Calculated properties

Task: estimate the r2SCAN result for dialuminium titanium pentaoxide (#2).
Answer: unit-cell volume (Z = 2) 149.1 Å³

Q: What does r2SCAN give for RbLaCu₂P₂ (#164)?
A: The unit cell volume is 134.6 Å³, the number of formula units Z is 1 and the volume per atom is 22.44 Å³.